{"formula": "AgPd2Sr2", "sg": "Immm", "case": "+2.25% [010]/[100] shear strain", "xc": "MACE-MPA-0 (machine-learned potential)", "frequency of the lowest Γ-point optical mode (negative values denote imaginary frequencies) [cm⁻¹]": 64.58}
{"formula": "Sn2Si3C4Ge", "sg": "P3m1", "case": "+0.5% uniaxial strain along [11-20]", "xc": "PBEsol", "frequency of the lowest Γ-point optical mode (negative values denote imaginary frequencies) [cm⁻¹]": 67.96}
{"formula": "CdHg4SeTe4", "sg": "R3m", "xc": "PBEsol", "frequency of the lowest Γ-point optical mode (negative values denote imaginary frequencies) [cm⁻¹]": 16.13}
{"formula": "Hg2Mg2S5Zn", "sg": "R3m", "case": "(11-20) in-plane biaxial strain of -1.5%", "xc": "PBEsol", "frequency of the lowest Γ-point optical mode (negative values denote imaginary frequencies) [cm⁻¹]": 19.82}
{"formula": "Cs2S3Si", "sg": "C2/m", "xc": "r²SCAN+D4", "frequency of the lowest Γ-point optical mode (negative values denote imaginary frequencies) [cm⁻¹]": 28.38, "average high-frequency dielectric constant": 3.318, "mean long-wavelength refractive index": 1.821}
{"formula": "thallium (Tl)", "sg": "P63/mmc", "xc": "PBEsol", "frequency of the lowest Γ-point optical mode (negative values denote imaginary frequencies) [cm⁻¹]": 32.61}
{"formula": "MgHfIrZn", "sg": "F-43m", "case": "on the lattice of MgTiIrZn", "xc": "optPBE-vdW", "frequency of the lowest Γ-point optical mode (negative values denote imaginary frequencies) [cm⁻¹]": 125.6}
{"formula": "Lu6Ga2N", "sg": "Fm-3m", "xc": "MACE-MPA-0 (machine-learned potential)", "frequency of the lowest Γ-point optical mode (negative values denote imaginary frequencies) [cm⁻¹]": -25.85}
{"formula": "RbS2Y", "sg": "R3m", "xc": "r2SCAN", "frequency of the lowest Γ-point optical mode (negative values denote imaginary frequencies) [cm⁻¹]": 72.16, "isotropic average of the lattice thermal conductivity tensor at 300 K [W/m-K]": 4.309, "basal-plane (⊥ c) lattice thermal conductivity at T = 300 K [W/m-K]": 5.231, "c-axis phonon thermal conductivity κph at T = 300 K [W/m-K]": 2.466, "mean κ_lat of the monoisotopic crystal at T = 300 K [W/m-K]": 4.348}
{"formula": "B20 manganese monosilicide", "xc": "HSE06", "remark": "doubtful", "frequency of the lowest Γ-point optical mode (negative values denote imaginary frequencies) [cm⁻¹]": 153.8}
{"formula": "Ag2CdCl6Ge", "sg": "R3", "xc": "PBEsol", "frequency of the lowest Γ-point optical mode (negative values denote imaginary frequencies) [cm⁻¹]": 36.96, "average high-frequency dielectric constant": 4.897, "mean long-wavelength refractive index": 2.213, "birefringence (ne − no)": -0.032}
{"formula": "Heusler Au2InZr", "sg": "Fm-3m", "xc": "HSE06", "frequency of the lowest Γ-point optical mode (negative values denote imaginary frequencies) [cm⁻¹]": 83.34}
{"formula": "InPd", "sg": "P63/mmc", "xc": "HSE06", "frequency of the lowest Γ-point optical mode (negative values denote imaginary frequencies) [cm⁻¹]": 119.6}
{"formula": "BiCs2LaTe4", "sg": "P2/m", "xc": "PBEsol", "frequency of the lowest Γ-point optical mode (negative values denote imaginary frequencies) [cm⁻¹]": 28.91, "average high-frequency dielectric constant": 8.198, "mean long-wavelength refractive index": 2.863}
{"formula": "BiBr3Sr3", "sg": "Pm-3m", "xc": "r2SCAN", "frequency of the lowest Γ-point optical mode (negative values denote imaginary frequencies) [cm⁻¹]": 40.57}
{"formula": "CuOSeY", "sg": "P4/nmm", "case": "pressure: 2.5 GPa", "xc": "PBEsol", "frequency of the lowest Γ-point optical mode (negative values denote imaginary frequencies) [cm⁻¹]": 70.51, "average high-frequency dielectric constant": 8.160, "mean long-wavelength refractive index": 2.857}
{"formula": "CaCl5Ti", "sg": "C2/c", "xc": "PBEsol", "frequency of the lowest Γ-point optical mode (negative values denote imaginary frequencies) [cm⁻¹]": -32.72}
{"formula": "η-AuSn4", "sg": "Ccce", "case": "+0.8% biaxial strain in the (001) plane", "xc": "r2SCAN", "frequency of the lowest Γ-point optical mode (negative values denote imaginary frequencies) [cm⁻¹]": 32.19}
{"formula": "NiTa2", "sg": "Fmmm", "xc": "PET-OMat-S (machine-learned potential)", "frequency of the lowest Γ-point optical mode (negative values denote imaginary frequencies) [cm⁻¹]": 85.12}
{"formula": "AlCuHg2Se4", "sg": "I-42m", "xc": "PET-OMat-S (machine-learned potential)", "frequency of the lowest Γ-point optical mode (negative values denote imaginary frequencies) [cm⁻¹]": 29.37, "isotropic average of the lattice thermal conductivity tensor at 300 K [W/m-K]": 1.063, "basal-plane (⊥ c) lattice thermal conductivity at T = 300 K [W/m-K]": 1.196, "c-axis phonon thermal conductivity κph at T = 300 K [W/m-K]": 0.796, "mean κ_lat of the monoisotopic crystal at T = 300 K [W/m-K]": 1.066}
{"formula": "AgAlC4N4", "sg": "P-43m", "xc": "PBEsol", "frequency of the lowest Γ-point optical mode (negative values denote imaginary frequencies) [cm⁻¹]": 45.38, "average high-frequency dielectric constant": 2.374, "mean long-wavelength refractive index": 1.541, "birefringence (ne − no)": 0.000}
{"formula": "LaInSe2", "sg": "Pmn21", "xc": "r2SCAN", "frequency of the lowest Γ-point optical mode (negative values denote imaginary frequencies) [cm⁻¹]": 39.21}
{"formula": "Hf2S", "sg": "P63/mmc", "xc": "r2SCAN", "frequency of the lowest Γ-point optical mode (negative values denote imaginary frequencies) [cm⁻¹]": 79.01}
{"formula": "L12 FePd3", "case": "pressure: 7.5 GPa", "xc": "MEAM (force field)", "frequency of the lowest Γ-point optical mode (negative values denote imaginary frequencies) [cm⁻¹]": 135.2}
{"formula": "Ge3Si4Sn", "sg": "Cm", "xc": "MACE-MPA-0 (machine-learned potential)", "frequency of the lowest Γ-point optical mode (negative values denote imaginary frequencies) [cm⁻¹]": 60.26}
{"formula": "Cd3S2Te4Zn3", "sg": "Cm", "case": "(001) in-plane biaxial strain of +1.5%", "xc": "PET-OMAD-S (machine-learned potential)", "frequency of the lowest Γ-point optical mode (negative values denote imaginary frequencies) [cm⁻¹]": 24.79}
{"formula": "AlGaN3Sc", "sg": "P3m1", "case": "-1% axial strain in the [1-100] direction", "xc": "r2SCAN", "frequency of the lowest Γ-point optical mode (negative values denote imaginary frequencies) [cm⁻¹]": 136.2, "isotropic average of the lattice thermal conductivity tensor at 300 K [W/m-K]": 11.45, "basal-plane (⊥ c) lattice thermal conductivity at T = 300 K [W/m-K]": 12.59, "c-axis phonon thermal conductivity κph at T = 300 K [W/m-K]": 9.184, "mean κ_lat of the monoisotopic crystal at T = 300 K [W/m-K]": 11.49}
{"formula": "Co8Cr", "sg": "I4/mmm", "xc": "PBEsol", "remark": "doubtful", "frequency of the lowest Γ-point optical mode (negative values denote imaginary frequencies) [cm⁻¹]": 177.8}
{"formula": "CsKO2Tl2", "sg": "Cm", "xc": "r2SCAN", "frequency of the lowest Γ-point optical mode (negative values denote imaginary frequencies) [cm⁻¹]": 47.02}
{"formula": "CoAg5Al", "sg": "I4mm", "xc": "EAM (force field)", "frequency of the lowest Γ-point optical mode (negative values denote imaginary frequencies) [cm⁻¹]": 48.14}
{"formula": "Cd3HgTe4", "sg": "Pmm2", "xc": "r2SCAN", "frequency of the lowest Γ-point optical mode (negative values denote imaginary frequencies) [cm⁻¹]": 22.52}
{"formula": "CsRb3K2As2", "sg": "P3m1", "case": "at 2 GPa", "xc": "PET-OMAD-S (machine-learned potential)", "frequency of the lowest Γ-point optical mode (negative values denote imaginary frequencies) [cm⁻¹]": 41.47}